Crystal, Symmetry, Method, Remark, Result
PdPtAl2, P21, r2SCAN, -, mean atoms-in-molecules (AIM) charge on Pd -1.59 e; mean atoms-in-molecules (AIM) charge on Pt -2.48 e; mean atoms-in-molecules (AIM) charge on Al 2.03 e
Ruddlesden-Popper Sr₃Fe₂O₆, I4/mmm, optB86b-vdW, not the ground state, DOS within ~0.4 eV of EF 0.447 states/eV per atom; spin polarization near EF -68.23 %; highest spin moment of any atom 3.392 μB
Sr-Mg-Pt-In compound SrMgPt₂In, I-4m2, r2SCAN, -, absorptive part of the interband relative permittivity at 0.5 eV 44; absorptive part of the interband relative permittivity at 0.75 eV 27; absorptive part of the interband relative permittivity at 1 eV 29; absorptive part of the interband relative permittivity at 1.25 eV 19; absorptive part of the interband relative permittivity at 1.5 eV 12; absorptive part of the interband relative permittivity at 2 eV 11
mercury zinc nickel fluoride (HgZnNi₂F₈), Cmmm, r2SCAN+U, -, Bader volume averaged over Hg sites 17.5 Å3; Bader volume averaged over Zn sites 8.5 Å3; Bader volume averaged over Ni sites 9.2 Å3; Bader volume averaged over F sites 13.2 Å3